Task: estimate the r2SCAN+U result for Ac3CoO6 [Cmc21].
Answer: E_f(V_O) at the surface 1.43 eV

Q: What does r2SCAN+U give for V2O5 [P212121] (element: O, face: (0 1 0))?
A: The E_f(V_O) at the surface is 0.50 eV.